Simulation summary

r2SCAN+rVV10 run on CsKS3 (Cmc21, no. 36) finished: conventional cell volume (20 atoms) = 614.4 Å³
PBEsol run on MgY2GeO6 (R-3, no. 148) finished: conventional cell volume (hexagonal axes, 30 atoms) = 327.9 Å³
PET-MAD-S 1.6 (machine-learned potential) run on HfTiNbPb (P4mm, no. 99) finished: conventional cell volume = 80.38 Å³, number of formula units Z = 1
r2SCAN+rVV10 run on NaErMgCl6 (Fdd2, no. 43) finished: conventional cell volume (Z = 8) = 1868 Å³